Simulation summary

* Zn2Fe2OTe3 [P-4m2]: HSE06 calculated band-gap energy 1.37 eV
* PtSr2O4 [Pbam]: r²SCAN electron effective mass along the c axis 0.96 m0, electron effective mass along a 2.1 m0, electron effective mass along b 7.4 m0
* AlNi8Sc3 [R3m]: r²SCAN calculated band-gap energy 0.00 eV
* (001)-oriented CuPdSc2 surface [P4/mmm], Cu termination above Sc and, on the other side, Sc termination above Pd: r²SCAN averaged surface energy E_surf 1.73 J/m^2, mean surface stress (fxx + fyy)/2 (tension positive) 0.5 N/m